Simulation summary

Q: What does r²SCAN give for half-Heusler TiPdSn (F-43m) (remark: without LO-TO splitting)?
A: The top zone-centre optical mode is 218 1/cm.

Q: What does r2SCAN+rVV10 with HSE06 band edges give for CsS(101) [Immm] with a GaSb(110) [F-43m] overlayer?
A: The valence band step from CsS to GaSb is 1.05 eV and the conduction band step from CsS to GaSb is -1.04 eV.

Q: What does r²SCAN give for Ba3Zn2In (P4/mmm)?
A: The In quadrupolar coupling constant CQ (absolute value) is 114 MHz and the highest NQR transition frequency for In is 19.0 MHz.

Task: estimate the r²SCAN result for Ca2Pt3O8 (C2/m).
Answer: elastic constant C11 174 GPa, elastic constant C12 85.6 GPa, elastic constant C13 97.3 GPa, elastic constant C22 242 GPa, elastic constant C23 108 GPa and elastic constant C33 207 GPa

Task: estimate the revTPSS result for Bi2Ge3O9 (P6_3/m, #176).
Answer: polycrystalline shear modulus G 31.0 GPa, E (polycrystalline average) 75.3 GPa, aggregate Poisson's ratio 0.214, second-order elastic constant C11 98.2 GPa, second-order elastic constant C12 14.2 GPa and second-order elastic constant C13 25.2 GPa

Q: What does r2SCAN+U+rVV10 give for Cs3Tl3VI8 (R-3m)?
A: The atomic volume is 49.5 Å3/atom.

Task: estimate the HSE06 result for diffusion of the F_O-V_O complex in rutile SnO2 (singly positive) (remark: The lowest form has the vacancy as far from the guest as the definition allows, so they may repel, and be kept together only by the definition; In r2SCAN, at the highest saddle, a mostly filled level lies 0.13 eV above the host's conduction edge, so with that method's gap the defect may not hold this charge there; r2SCAN's value in the smaller cell, where this and the later corrections are taken, differs from the larger cell's by 0.21 eV; this method missed its lab check).
Answer: three-dimensional diffusion barrier 2.67 eV

Q: What does r²SCAN give for intermetallic La5RuGa2 (Pbam, #55)?
A: The real part of the relative permittivity at 633 nm is -1.3 and the ε″(633 nm) is 23.

Q: What does HSE06 give for a Mg–vacancy defect pair (MgIn–VIn) in bixbyite In2O3 (Ia-3, #206) (remark: Mg_In–v_In(+2) can rearrange into a lower defect; the host may rearrange around Mg_In–v_In(+2); the host may rearrange around Mg_In–v_In(+1))?
A: The ε(1+/2+) − Ev is 0.48 eV and the Ec − ε(1+/2+) is 2.13 eV.

Task: estimate the r2SCAN+rVV10 result for InP(110) [F-43m]/K2Te(110) [Fm-3m].
Answer: ideal work of separation 0.57 J m⁻², smallest cross-interface atomic separation 2.96 Å and interface dipole barrier 1.81 eV

Task: estimate the r2SCAN+rVV10 result for calcium lanthanum selenide (CaLa2Se4) (P2/m, #10).
Answer: elastic constant C11 86.8 GPa, elastic constant C12 23.8 GPa, elastic constant C13 28.3 GPa, elastic constant C22 86.3 GPa, elastic constant C23 24.3 GPa and elastic constant C33 53.8 GPa

Q: What does HSE06 give for CsAmCl3 (P4/mbm)?
A: The calculated smallest direct gap is 2.15 eV.

Task: estimate the r²SCAN result for yttrium iron carbide (YFeC) (P4_2/mmc, #131).
Answer: ⟨V_Bader⟩(Y) 14.7 Å³, ⟨V_Bader⟩(Fe) 17.9 Å³ and ⟨V_Bader⟩(C) 15.3 Å³

Task: estimate the r2SCAN+D3(BJ) result for CBrN (R3m, #160) (remark: doubtful).
Answer: conduction-band effective mass 1.18 m0

Q: What does r2SCAN+rVV10 give for ZrB12(110) [Fm-3m]/Na2S5(011) [Pnma]?
A: The smallest cross-interface atomic separation is 1.81 Å and the interface dipole barrier is -0.311 eV.

Q: What does PBEsol give for iridium cobalt silicide (IrCoSi) (P4/nmm, #129)?
A: The heat of formation is -0.43 eV atom⁻¹.

Task: estimate the HSE06 result for a substitutional N impurity at the O site (NO) in barium calcium palladium oxide (Ba2CaPd3O6) (Fmmm, #69) (Wyckoff site 16m, x = 0, y = 0.12, z = 0.19).
Answer: ε(1-/0) − Ev 1.39 eV and Ec − ε(1-/0) 1.67 eV

Task: estimate the r2SCAN+rVV10 result for SrPtSb-type BaPtAs.
Answer: unscreened free-carrier plasma energy ħω_p 4.44 eV, smallest principal Drude plasma energy ħω_p 1.38 eV, first (lowest) plasmon energy 12.07 eV, onset of interband transitions 0.58 eV, LSPR quality factor −ε′/ε″ (λ = 633 nm) 0.72 and fraction of incident sunlight absorbed by an opaque specimen 51 %

Q: What does r²SCAN give for ordered Sr0.8Ca0.2O (R-3m, #166) (temperature: 300)?
A: The lattice thermal conductivity along [001] at 300 K obtained by solving the BTE with r2SCAN force constants is 7.04 W/mK.

Task: estimate the r2SCAN+U result for nickel tin fluoride (NiSn3F9) (Cc, #9).
Answer: electric field gradient Vzz at Ni 0.59 ×10²¹ V/m², Ni quadrupolar asymmetry parameter ηQ 0.51, Ni quadrupolar coupling constant CQ (absolute value) 2.33 MHz and highest NQR transition frequency for Ni 1.21 MHz

Q: What does r²SCAN give for Pd8Pt2Zn (C2/m)?
A: The elastic constant C46 is -4.3 GPa.

Task: estimate the r²SCAN result for intermetallic CoPd (Pmma, #51).
Answer: ⟨V_Bader⟩(Co) 10.9 Å³ and ⟨V_Bader⟩(Pd) 15.4 Å³

Q: What does r2SCAN+rVV10 give for C11H14N2O4 (P21)?
A: The electron density-of-states effective mass is 14 m0, the Nc at 300 K is 1.3e+21 cm^-3, the splitting between the lowest and second-lowest conduction bands is 0.00 eV, the hole mass is 7.7 m0, the density-of-states mass md* for holes is 8.0 m0 and the effective density of states in the valence band at 300 K is 5.7e+20 cm^-3.

Q: What does r2SCAN+rVV10 give for rubidium scandium uranium selenide (Rb4Sc3USe8) (R-3m, #166)?
A: The transport spin polarization is 98 %.